Computed values

Within r2SCAN, Co6Y12Si [Im-3, #204] is found to have a density of states at the Fermi level of 0.52 per eV per atom.
Within r2SCAN, Al on Zn's site next to a vacancy of Zn in zinc-blende ZnS [F-43m] (remark: the host may rearrange around Al_Zn–v_Zn(+1)) is found to have a (+1/-1) charge transition level above the VBM of 0.14 eV.